We ran DFT (r2SCAN) on orthorhombic Ag₅GaAl [Cmcm, no. 63] and found that its unscreened plasma energy of free electrons is 5.92 eV, its least unscreened plasma energy over polarisations is 4.82 eV, its lowest plasmon is 9.25 eV, its plasmonic quality −ε1/ε2 at 633 nm is 0.82, its sunlight absorbed by an opaque piece is 26 % and its daylight through a 10 nm film is 24 %. When Ag2InSiTe4 [Fmm2] is calculated with r2SCAN+rVV10, the unscreened plasma energy of free electrons is 2.80 eV, the least unscreened plasma energy over polarisations is 1.03 eV, the lowest plasmon is 13.64 eV, the interband onset is 0.98 eV, the sunlight absorbed by an opaque piece is 67 % and the daylight through a 10 nm film is 60 %. When orthorhombic Sr₃Ga₂Si₃ [Cmcm, no. 63] is calculated with DFT (r2SCAN), the unscreened plasma energy of free electrons is 2.66 eV, the least unscreened plasma energy over polarisations is 1.91 eV, the lowest plasmon is 12.67 eV, the sunlight absorbed by an opaque piece is 54 %, the daylight through a 10 nm film is 32 % and the width of hyperbolic range is 0.00 eV. We ran DFT (r2SCAN) on NiRh3 [Pmmm] and found that its unscreened plasma energy of free electrons is 6.72 eV, its least unscreened plasma energy over polarisations is 6.12 eV, its lowest plasmon is 9.03 eV, its plasmonic quality −ε1/ε2 at 633 nm is 1.1, its sunlight absorbed by an opaque piece is 19 % and its daylight through a 10 nm film is 11 %. When CaZn2Si2 [I4/mmm] is calculated with DFT (r2SCAN), the unscreened plasma energy of free electrons is 4.17 eV, the least unscreened plasma energy over polarisations is 3.50 eV, the lowest plasmon is 14.45 eV, the sunlight absorbed by an opaque piece is 50 %, the daylight through a 10 nm film is 18 % and the width of hyperbolic range is 0.01 eV. When orthorhombic BaNi₂Zn₃ [Cmcm, no. 63] is calculated with DFT (r2SCAN), the unscreened plasma energy of free electrons is 3.01 eV, the least unscreened plasma energy over polarisations is 2.91 eV, the lowest plasmon is 11.02 eV, the plasmonic quality −ε1/ε2 at 633 nm is 0.57, the sunlight absorbed by an opaque piece is 38 % and the daylight through a 10 nm film is 37 %. We ran DFT (r2SCAN) on hexagonal Ti₄AuC₃ [P6₃/mmc, no. 194] and found that its unscreened plasma energy of free electrons is 3.08 eV, its lowest plasmon is 11.84 eV, its plasmonic quality −ε1/ε2 at 633 nm is 0.05, its sunlight absorbed by an opaque piece is 45 %, its daylight through a 10 nm film is 31 % and its width of hyperbolic range is 0.00 eV. We ran DFT (r2SCAN) on TiAsTe [Immm] and found that its unscreened plasma energy of free electrons is 1.59 eV, its least unscreened plasma energy over polarisations is 1.18 eV, its lowest plasmon is 19.31 eV, its sunlight absorbed by an opaque piece is 47 %, its daylight through a 10 nm film is 22 % and its width of hyperbolic range is 0.00 eV. When tetragonal CuIn₂Se₄ [I4̄, no. 82] is calculated with r2SCAN+rVV10, the unscreened plasma energy of free electrons is 2.59 eV, the lowest plasmon is 1.24 eV, the width of clear window above plasmon is 0.00 eV, the sunlight absorbed by an opaque piece is 71 %, the daylight through a 10 nm film is 82 % and the width of hyperbolic range is 0.00 eV. We ran DFT (r2SCAN) on rhombohedral Ag₅Zn [R3̄c, no. 167] and found that its unscreened plasma energy of free electrons is 7.96 eV, its least unscreened plasma energy over polarisations is 7.84 eV, its plasmonic quality −ε1/ε2 at 633 nm is 4.5, its sunlight absorbed by an opaque piece is 12 %, its daylight through a 10 nm film is 44 % and its width of hyperbolic range is 0.00 eV. We ran DFT (r2SCAN) on zinc-blende chromium nitride and found that its unscreened plasma energy of free electrons is 5.44 eV, its lowest plasmon is 4.66 eV, its interband onset is 0.72 eV, its width of clear window above plasmon is 0.00 eV, its plasmonic quality −ε1/ε2 at 633 nm is 0.28 and its sunlight absorbed by an opaque piece is 41 %. When tetragonal TaRh₂ [I4₁/amd, no. 141] is calculated with DFT (r2SCAN), the unscreened plasma energy of free electrons is 3.32 eV, the least unscreened plasma energy over polarisations is 2.57 eV, the lowest plasmon is 10.29 eV, the sunlight absorbed by an opaque piece is 40 %, the daylight through a 10 nm film is 11 % and the width of hyperbolic range is 0.00 eV. When hexagonal Mn₄GaGeC₂ [P6̄m2, no. 187] is calculated with DFT (r2SCAN), the unscreened plasma energy of free electrons is 2.90 eV, the least unscreened plasma energy over polarisations is 2.20 eV, the lowest plasmon is 14.06 eV, the sunlight absorbed by an opaque piece is 46 %, the daylight through a 10 nm film is 19 % and the width of hyperbolic range is 0.00 eV. When cubic TiNiCuIn [F4̄3m, no. 216] is calculated with DFT (r2SCAN), the unscreened plasma energy of free electrons is 3.23 eV, the lowest plasmon is 13.80 eV, the interband onset is 0.33 eV, the sunlight absorbed by an opaque piece is 49 %, the daylight through a 10 nm film is 28 % and the mean interband ε2 from 800 to 2500 nm is 33. When orthorhombic TaNiRuRh [Pmmm, no. 47] is calculated with DFT (r2SCAN), the unscreened plasma energy of free electrons is 5.09 eV, the least unscreened plasma energy over polarisations is 4.28 eV, the lowest plasmon is 9.80 eV, the sunlight absorbed by an opaque piece is 38 %, the daylight through a 10 nm film is 9 % and the width of hyperbolic range is 0.00 eV. We ran DFT (r2SCAN) on tetragonal Zr₂TiZnN [P4/mmm, no. 123] and found that its unscreened plasma energy of free electrons is 3.06 eV, its lowest plasmon is 16.04 eV, its sunlight absorbed by an opaque piece is 48 %, its daylight through a 10 nm film is 22 %, its width of hyperbolic range is 0.00 eV and its mean interband ε2 from 800 to 2500 nm is 25. When monoclinic SrPdIn [C2/m, no. 12] is calculated with DFT (r2SCAN), the unscreened plasma energy of free electrons is 4.08 eV, the least unscreened plasma energy over polarisations is 2.55 eV, the lowest plasmon is 10.25 eV, the plasmonic quality −ε1/ε2 at 633 nm is 0.96, the sunlight absorbed by an opaque piece is 36 % and the daylight through a 10 nm film is 42 %. We ran DFT (r2SCAN) on RuRh2Ga3 [P-3m1] and found that its unscreened plasma energy of free electrons is 4.96 eV, its least unscreened plasma energy over polarisations is 4.36 eV, its lowest plasmon is 19.59 eV, its sunlight absorbed by an opaque piece is 47 %, its daylight through a 10 nm film is 28 % and its width of hyperbolic range is 0.00 eV. We ran DFT (r2SCAN) on orthorhombic BaPtGe₂ [Cmcm, no. 63] and found that its unscreened plasma energy of free electrons is 4.15 eV, its least unscreened plasma energy over polarisations is 2.33 eV, its lowest plasmon is 12.22 eV, its plasmonic quality −ε1/ε2 at 633 nm is 0.00, its sunlight absorbed by an opaque piece is 47 % and its daylight through a 10 nm film is 35 %. When cubic PtAsSe [P2₁3, no. 198] is calculated with DFT (r2SCAN), the unscreened plasma energy of free electrons is 3.98 eV, the lowest plasmon is 20.56 eV, the sunlight absorbed by an opaque piece is 51 %, the daylight through a 10 nm film is 31 % and the mean interband ε2 from 800 to 2500 nm is 23. We ran DFT (r2SCAN) on monoclinic ordered Hf₀.₇₅Zr₀.₂₅Pt [Pm, no. 6] and found that its unscreened plasma energy of free electrons is 3.27 eV, its least unscreened plasma energy over polarisations is 2.99 eV, its lowest plasmon is 13.83 eV, its sunlight absorbed by an opaque piece is 48 %, its daylight through a 10 nm film is 24 % and its width of hyperbolic range is 0.00 eV. When orthorhombic Mg₅Sn₂Ge₂ [Cmce, no. 64] is calculated with DFT (r2SCAN), the unscreened plasma energy of free electrons is 4.22 eV, the least unscreened plasma energy over polarisations is 0.95 eV, the lowest plasmon is 13.73 eV, the plasmonic quality −ε1/ε2 at 633 nm is 0.07, the sunlight absorbed by an opaque piece is 36 % and the daylight through a 10 nm film is 13 %. When cubic MgZrRhIr [F4̄3m, no. 216] is calculated with DFT (r2SCAN), the unscreened plasma energy of free electrons is 2.73 eV, the lowest plasmon is 13.94 eV, the plasmonic quality −ε1/ε2 at 633 nm is 0.25, the sunlight absorbed by an opaque piece is 40 %, the daylight through a 10 nm film is 34 % and the mean interband ε2 from 800 to 2500 nm is 58. We ran DFT (r2SCAN) on cubic SrFeAl₃ [Pm3̄m, no. 221] and found that its unscreened plasma energy of free electrons is 1.96 eV, its lowest plasmon is 13.58 eV, its sunlight absorbed by an opaque piece is 58 %, its daylight through a 10 nm film is 23 % and its mean interband ε2 from 800 to 2500 nm is 7.8. When LaFe3Si2 [P63/mmc] is calculated with DFT (r2SCAN), the unscreened plasma energy of free electrons is 4.00 eV, the least unscreened plasma energy over polarisations is 3.33 eV, the lowest plasmon is 15.58 eV, the plasmonic quality −ε1/ε2 at 633 nm is 0.13, the sunlight absorbed by an opaque piece is 44 % and the daylight through a 10 nm film is 30 %. When tetragonal YRh₂Ge [I4/mmm, no. 139] is calculated with DFT (r2SCAN), the unscreened plasma energy of free electrons is 4.78 eV, the least unscreened plasma energy over polarisations is 2.32 eV, the lowest plasmon is 14.36 eV, the sunlight absorbed by an opaque piece is 45 %, the daylight through a 10 nm film is 22 % and the width of hyperbolic range is 0.07 eV. When tetragonal Pd₆InBi [P4/mmm, no. 123] is calculated with DFT (r2SCAN), the unscreened plasma energy of free electrons is 2.55 eV, the least unscreened plasma energy over polarisations is 2.47 eV, the plasmonic quality −ε1/ε2 at 633 nm is 0.18, the sunlight absorbed by an opaque piece is 36 %, the daylight through a 10 nm film is 14 % and the width of hyperbolic range is 0.00 eV. When La2SI2 [R-3m] is calculated with r2SCAN+rVV10, the unscreened plasma energy of free electrons is 1.55 eV, the least unscreened plasma energy over polarisations is 0.13 eV, the lowest plasmon is 1.80 eV, the width of clear window above plasmon is 0.00 eV, the sunlight absorbed by an opaque piece is 61 % and the daylight through a 10 nm film is 65 %. When Mg2TiRh4Ga [P4/mmm] is calculated with DFT (r2SCAN), the unscreened plasma energy of free electrons is 4.11 eV, the least unscreened plasma energy over polarisations is 3.95 eV, the lowest plasmon is 16.85 eV, the sunlight absorbed by an opaque piece is 45 %, the daylight through a 10 nm film is 22 % and the width of hyperbolic range is 0.00 eV. We ran r2SCAN+rVV10 on rhombohedral BaSrPtZn [R3m, no. 160] and found that its unscreened plasma energy of free electrons is 2.69 eV, its plasmonic quality −ε1/ε2 at 633 nm is 0.75, its sunlight absorbed by an opaque piece is 42 %, its daylight through a 10 nm film is 49 % and its width of hyperbolic range is 0.00 eV. We ran DFT (r2SCAN) on tetragonal La₃Ru₂B₂N₃ [I4/mmm, no. 139] and found that its unscreened plasma energy of free electrons is 4.16 eV, its least unscreened plasma energy over polarisations is 1.17 eV, its lowest plasmon is 11.31 eV, its sunlight absorbed by an opaque piece is 47 %, its daylight through a 10 nm film is 40 % and its width of hyperbolic range is 0.56 eV. We ran DFT (r2SCAN) on hexagonal Ti₄SnC₂Bi [P6̄m2, no. 187] and found that its unscreened plasma energy of free electrons is 4.82 eV, its least unscreened plasma energy over polarisations is 1.98 eV, its lowest plasmon is 16.13 eV, its sunlight absorbed by an opaque piece is 43 %, its daylight through a 10 nm film is 28 % and its width of hyperbolic range is 0.00 eV.